crystal; symmetry; case; theory; result
LaCu2In2; I4/mmm; -; r²SCAN; "first-neighbor distance r(Cu–Cu) 2.42 Å; Cu–In nearest-neighbor distance 2.71 Å; La–Cu nearest-neighbor distance 3.30 Å"
Ge1 Mn1 Rh1; P63/mmc; -; r²SCAN; "unscreened Drude plasma frequency ħω_p 6.00 eV; minimum Drude plasma frequency over polarization directions 5.82 eV; ħω of the lowest plasmon 19.89 eV; quasi-static Q_LSPR (−ε1/ε2) at 633 nm 0.04; total solar absorptance of an opaque surface 43 %; visible light transmission (VLT) through a 10 nm film 30 %"
O8 Ti1 Zn6; Fm-3m; -; r2SCAN+D3(BJ); "lowest Γ-point phonon frequency excluding acoustic modes (imaginary reported as negative) 68.78 cm-1; average high-frequency dielectric constant 4.692; directionally averaged long-wavelength refractive index 2.166; double refraction (ne − no) 0.000"
S2 Sb2 Te1; R-3m; -; optB86b-vdW; enthalpy of formation -0.23 eV per atom
Au2 Ba3 Sb2; C2/m; 121Sb nuclear gamma resonance (NGR) spectrum; r2SCAN+rVV10; "Sb IS vs. InSb 0.13 mm/s; Sb Mössbauer quadrupole coupling constant e²qQ -14.56 mm/s; Sb-site Vzz 33.2 ×10²¹ V/m²; antimony electric field gradient (EFG) asymmetry parameter 0.57"
LiMo2O5(AsO4); Pmmn; electrons; HSE06+SOC; "Seebeck coefficient at 600 K and a carrier concentration of 1e+18 cm⁻³ -734 μV K⁻¹; Seebeck coefficient at 600 K and a carrier concentration of 1e+19 cm⁻³ -536 μV K⁻¹; Seebeck coefficient at 600 K and a carrier concentration of 1e+20 cm⁻³ -338 μV K⁻¹; Seebeck coefficient at 600 K and a carrier concentration of 1e+21 cm⁻³ -146 μV K⁻¹"
Au2 Sc1 Zn3; P6/mmm; -; r²SCAN; density of states at the Fermi level with spin-orbit coupling 0.29 per eV per atom
C14H20O6; P-1; -; r2SCAN+rVV10; "mean Bader basin volume V_Bader of C 8.4 Å3; mean Bader basin volume V_Bader of H 6.5 Å3; mean Bader basin volume V_Bader of O 15.7 Å3"
Ti0.625Hf0.375O2; Pbca; random alloy; r²SCAN; "alloy mixing energy E_mix 19.8 meV/atom; regular solution parameter Ω 0.253 eV per shared site; density 6.16 g cm⁻³; V/V_Vegard − 1 0.2 %"
hafnium tin carbide MAX phase; -; -; the Boltzmann equation for a metal (on r2SCAN's electron-phonon coupling, with PBEsol's spin-orbit correction); "electronic mean free path ℓ at T = 300 K from r²SCAN, with any spin–orbit coupling correction included 8.9 nm; intrinsic (phonon-limited) resistivity ρ at 300 K 17.04 μΩ·cm; ρ(300 K) for 8 nm × 8 nm wire (r2SCAN, SOC-corrected where applicable) 25.0 μΩ·cm; electron transport relaxation time τtr at 300 K (Drude model, r2SCAN, incl. any SOC correction) 11.2 fs; r2SCAN electrical resistivity anisotropy ratio (max/min, including any SOC correction) 2.53; phonon-limited resistivity at 300 K along the most conductive direction (r2SCAN, with any spin-orbit correction) 13.60 μΩ·cm"
Ca2 O6 Rh1 Ru1; P21/c; -; r2SCAN shifted to the HSE06 gap; "theoretical E_onset − Eg 0.25 eV; direct optical absorption onset E_onset at 10 μm⁻¹ 1.57 eV; 589 nm absorption coefficient due to k-conserving transitions 41 per μm; ideal solar cell efficiency for a 0.5 μm thick absorber with direct absorption only 27.8 %"
cubic BaVO3; -; -; HSE06; theoretical VBM–CBM gap 0.13 eV
Au2 Rh1 Sc1; I4/mmm; -; r²SCAN; "interband imaginary permittivity ε″ at 0.5 eV 38; interband imaginary permittivity ε″ at 0.75 eV 27; interband imaginary permittivity ε″ at 1 eV 25; interband imaginary permittivity ε″ at 1.25 eV 24; interband imaginary permittivity ε″ at 1.5 eV 28; interband imaginary permittivity ε″ at 2 eV 25"
CaNi3PdGa6; Amm2; -; HSE06; atomic volume 15.3 Å3/atom
Hg3 Sb4 Sr3; I-43d; temperature: 300; PBEsol; c-axis lattice thermal conductivity at 300 K (BTE, PBEsol) 0.69 W/m·K
Co1 Lu2 Ni3; R-3m; -; LDA; net spin moment 0.10 μ_B/atom